We ran MACE-MPA-0 (machine-learned potential) on W substituting for Hf in HfZrNbN3 (P-6m2) (1 in 8) and found that its substitution energy E_sub is 3.56 eV.

When Au substituting for P (site 4 of 4) in beta-ZnP2 (P21/c) (1 in 16) is calculated with DFT (PBEsol), the substitution energy E_sub is 1.63 eV.

We ran DFT (PBEsol) on Ir substituting for Ru in TaRuP (Pnma) (1 in 8) and found that its substitution energy E_sub is 0.23 eV.

We ran r2SCAN+SOC on an antimony substitutional on lead (site 3 of 4) in ordered PbSe₀.₂₅Te₀.₇₅ (No. 6) (1 in 16) and found that its substitution energy E_sub is 1.33 eV.

When Cd substituting for Pd in RhPdGa (I4mm) (1 in 9) is calculated with SevenNet-l3i5 (machine-learned potential) (remark: doubtful: it relaxed to a cell whose proportions differ from the given one's by over 8%), the substitution energy E_sub is -0.22 eV.

We ran PET-OMat-S (machine-learned potential) on a copper substitutional on cadmium in CdHgZn₂S₄ (No. 6) (1 in 4) and found that its substitution energy E_sub is 1.02 eV.

We ran DFT (PBEsol) on Pb substituting for Ga in In3GaN4 (P-4m2) (1 in 8) (remark: doubtful) and found that its substitution energy E_sub is 2.58 eV.

When an indium substitutional on yttrium (next to 2 B and 4 Se) in Y₅BSe₄ (No. 87) (1 in 15) is calculated with hybrid DFT (HSE06), the substitution energy E_sub is 3.85 eV.

We ran r2SCAN-L on W substituting for Ti (site 1 of 3) in NbTi5C6 (P-3m1) (1 in 20) (remark: doubtful: it includes the strain energy of another functional's geometry) and found that its substitution energy E_sub is 1.33 eV.

When a cadmium substitutional on tin in WNi₉Sn₂ (No. 123) (1 in 8) is calculated with r2SCAN+SOC, the substitution energy E_sub is 0.43 eV.

When S substituting for O (3-fold site) in SrTi2Nb2O6 (Cmmm) (1 in 18) is calculated with DFT (PBEsol), the substitution energy E_sub is 3.24 eV.

We ran vdW-DF-cx on a tantalum substitutional on tungsten (site 1 of 2) in W₃O₈ (No. 13) (1 in 12) (remark: doubtful: it includes the strain energy of another functional's geometry) and found that its substitution energy E_sub is -2.85 eV.

We ran vdW-DF3-opt1 on a hafnium substitutional on niobium in Nb₂MoZn (No. 123) (1 in 16) (remark: doubtful: it includes the strain energy of another functional's geometry) and found that its substitution energy E_sub is -0.39 eV.

When a germanium substitutional on aluminum in ScNiAl (No. 157) (1 in 9) is calculated with DFT (PBEsol), the substitution energy E_sub is -0.60 eV.

We ran DFT (PBEsol) on a lead substitutional on tin in Y₂SnTe₄ (No. 2) (1 in 5) and found that its substitution energy E_sub is -0.23 eV.

When Bi substituting for Sn in HfCuSn (I4/mmm) (1 in 10) is calculated with DFT (r2SCAN), the substitution energy E_sub is 0.74 eV.

We ran DFT (r2SCAN) on Li substituting for Sn in 4H-SnS2 (P63mc) (1 in 8) (remark: doubtful: it includes the strain energy of another functional's geometry) and found that its substitution energy E_sub is 2.84 eV.

We ran DFT (LDA) on a bismuth substitutional on arsenic in YZrAs (No. 129) (1 in 8) (remark: doubtful: it includes the strain energy of another functional's geometry) and found that its substitution energy E_sub is 1.48 eV.

When a tin substitutional on indium in InAl₄P₃Sb₂ (No. 160) (1 in 4) is calculated with r2SCAN+SOC, the substitution energy E_sub is 1.51 eV.

We ran DFT (PBEsol) on a zinc substitutional on silver in Hf₂AgCu (No. 99) (1 in 8) and found that its substitution energy E_sub is 0.02 eV.

When a gold substitutional on cobalt in L21 MnCo₂Al (1 in 16) is calculated with PET-OMat-S (machine-learned potential), the substitution energy E_sub is 0.69 eV.

We ran r2SCAN+SOC on a molybdenum substitutional on hafnium (12-fold site) in Hf₅Te₄ (No. 87) (1 in 15) (remark: doubtful: it includes the strain energy of another functional's geometry) and found that its substitution energy E_sub is 0.49 eV.

When an yttrium substitutional on scandium in ScBr₂I (No. 12) (1 in 8) is calculated with rVV10, the substitution energy E_sub is -0.61 eV.

When a chlorine substitutional on sulfur in a sheet of Mo₂SSe₂Te (1 in 6) is calculated with DFT (r2SCAN) (remark: doubtful), the substitution energy E_sub is 1.20 eV.

When Ag substituting for Rh (site 1 of 2) in NbRh (Pmma) (1 in 12) is calculated with rev-vdW-DF2 (remark: doubtful: it includes the strain energy of another functional's geometry), the substitution energy E_sub is 1.61 eV.

We ran rVV10 on Sb substituting for S in SnSSe (P63mc) (1 in 8) (remark: doubtful: it relaxed to a cell whose proportions differ from the given one's by over 8%) and found that its substitution energy E_sub is 1.45 eV.

We ran mBEEF on a chromium substitutional on magnesium in magnesium metasilicate ilmenite (1 in 8) (remark: doubtful: it includes the strain energy of another functional's geometry) and found that its substitution energy E_sub is 3.67 eV.

When Pd substituting for Au in V5Au (Cmmm) (1 in 4) is calculated with DFT (r2SCAN), the substitution energy E_sub is -0.31 eV.

We ran MS-B86bl on C substituting for N in ZrTiN (Pmmn) (1 in 8) (remark: doubtful: it includes the strain energy of another functional's geometry) and found that its substitution energy E_sub is 1.40 eV.

We ran r2SCAN+SOC on a tungsten substitutional on vanadium in HfVGa (No. 74) (1 in 12) (remark: doubtful: it includes the strain energy of another functional's geometry) and found that its substitution energy E_sub is 0.25 eV.

We ran SevenNet-l3i5 (machine-learned potential) on Zr substituting for W in WP2 (Cmc21) (1 in 12) and found that its substitution energy E_sub is -1.08 eV.

We ran MACE-MPA-0 (machine-learned potential) on a silicon substitutional on carbon (next to 5 Hf and 1 Mo) in Hf₃MoC₄ (No. 2) (1 in 16) and found that its substitution energy E_sub is 3.08 eV.